Simulation summary

r2SCAN shifted to the HSE06 gap run on rubidium lithium bismuth fluoride Rb2LiBiF6 (Fm-3m, cubic) finished: onset of direct absorption at 10 per μm = 6.75 eV, direct absorption at 589 nm = 0.00 per μm, efficiency of an ideal solar cell 0.5 μm thick by direct absorption = 0.0 %
r2SCAN+rVV10 shifted to the HSE06 gap run on KScPuCl6 (P-31c) finished: onset of direct absorption at 10 per μm = 1.13 eV, efficiency of an ideal solar cell 0.5 μm thick by direct absorption = 24.3 %
r2SCAN+rVV10 shifted to the HSE06 gap run on barium palladium chloride BaPdCl5 (Immm, orthorhombic) finished: onset of direct absorption at 10 per μm = 1.12 eV, efficiency of an ideal solar cell 0.5 μm thick by direct absorption = 31.4 %
r2SCAN shifted to the HSE06 gap run on CaHfF6 (Fm-3m) finished: onset of direct absorption at 10 per μm = 10.20 eV, direct absorption at 589 nm = 0.00 per μm, efficiency of an ideal solar cell 0.5 μm thick by direct absorption = 0.0 %
r2SCAN+rVV10 shifted to the HSE06 gap run on VSbS4 (C2/m) finished: onset of direct absorption at 10 per μm = 1.52 eV
r2SCAN shifted to the HSE06 gap run on calcium osmium hydride Ca2OsH6 (Fm-3m, cubic) finished: onset of direct absorption at 10 per μm = 5.00 eV, direct absorption at 589 nm = 0.00 per μm, efficiency of an ideal solar cell 0.5 μm thick by direct absorption = 0.0 %
r2SCAN shifted to the HSE06 gap run on Al6N30O2Si18Y (P1, triclinic) finished: onset of direct absorption at 10 per μm = 1.41 eV, efficiency of an ideal solar cell 0.5 μm thick by direct absorption = 30.2 %
r2SCAN shifted to the HSE06 gap run on BaZr3O4F6 (Fm-3m) finished: onset of direct absorption at 10 per μm = 6.96 eV, direct absorption at 589 nm = 0.00 per μm, efficiency of an ideal solar cell 0.5 μm thick by direct absorption = 0.0 %
r2SCAN+U shifted to the HSE06 gap run on elpasolite Cl6Cs2LiU finished: onset of direct absorption at 10 per μm = 3.31 eV, direct absorption at 589 nm = 0.00 per μm, efficiency of an ideal solar cell 0.5 μm thick by direct absorption = 2.8 %
r2SCAN shifted to the HSE06 gap run on Li6CaCl8 (Fm-3m) finished: onset of direct absorption at 10 per μm = 7.62 eV, direct absorption at 589 nm = 0.00 per μm, efficiency of an ideal solar cell 0.5 μm thick by direct absorption = 0.0 %